Calculated properties

Zr4GaC2P in P-6m2, #187 / DFT-r2SCAN / unscreened plasma energy of free electrons 3.73 eV / least unscreened plasma energy over polarisations 1.41 eV / lowest plasmon 18.50 eV / sunlight absorbed by an opaque piece 51 % / daylight through a 10 nm film 28 % / width of hyperbolic range 0.00 eV
ScAuP2 in P4/nmm / DFT-r2SCAN / resistivity times mean free path along worst axis 49.4 ×10⁻¹⁶ Ω m²
La3SiN4F in Pnma, #62, mobile holes (h⁺) / HSE06 + SOC / Seebeck coefficient at 900 K (doping 1e+18 per cm³) 730 μV/K / Seebeck coefficient at 900 K (doping 1e+19 per cm³) 532 μV/K / Seebeck coefficient at 900 K (doping 1e+20 per cm³) 334 μV/K / Seebeck coefficient at 900 K (doping 1e+21 per cm³) 134 μV/K
Na2ZnGe2S6 in Cc, #9, based on the r2SCAN crystal structure / DFT-HSE06 / calculated band gap 3.50 eV [experiment: band gap = 3.25 eV]
magnesium cadmium telluride MgCdTe2 in R3m, #160 / DFT-r2SCAN / powder d 25.2 pm/V / largest d with pump and harmonic polarised alike 36.0 pm/V / Miller ratio 0.192 pm/V
Pb2CdSnSe4 in R-3m / BEEF-vdW / volume 28.6 Å³ per atom
wurtzite ZnO, silicon-tin pair (SiZn–SnZn) / DFT-HSE06 / metastable transition level above valence band (+3/+2) 1.25 eV / metastable transition level below conduction band (+3/+2) 1.28 eV
AuCu3-type YIn3 / DFT-r2SCAN / mean Bader charge (Y) 1.46 e / mean Bader charge (In) -0.49 e
LaAu2Ge3 in I4/mmm / DFT-r2SCAN / field gradient Vzz (La) 0.34 ×10²¹ V/m² / field gradient's asymmetry (La) 0.00 / quadrupole coupling size (La) 1.70 MHz / highest NQR line (La) 0.365 MHz
Co2Pt intermetallic in Cmcm, #63, ↑↓↑↓ spin order / WC / largest spin moment on one atom 1.248 μB / energy relative to the parallel start 292.4 meV per Co atom
potassium holmium beryllium fluoride KHoBeF6 in P21/m, #11 / DFT-r2SCAN / highest polar longitudinal frequency 934 cm-1
potassium manganese chloride KMnCl3 in Pm-3m, #221 / r²SCAN+U / mean spins with what they induce (Mn) 5 μB
Y5PSe4 in I4/mmm, #139 / DFT-r2SCAN / permittivity at 633 nm (ε1) -2.5 / permittivity at 633 nm (ε2) 3.5
zircon-type LuPO4 in I41/amd, +1.5% uniaxial strain along [001] / DFT-HSE06 / calculated band gap 7.93 eV [experiment: unstrained LuPO4 (I41/amd): band gap = 8.27 eV (approximate)]
molybdenum vanadium telluride MoVTe4 in P-6m2, #187 / r²SCAN+rVV10 / lowest optical phonon at the zone centre (negative if imaginary) 22.62 cm⁻¹
Ni6IrPt intermetallic in P4/mmm, #123 / DFT-r2SCAN / resistivity times mean free path along worst axis 7.35 ×10⁻¹⁶ Ω m² / spin polarisation of current 39 %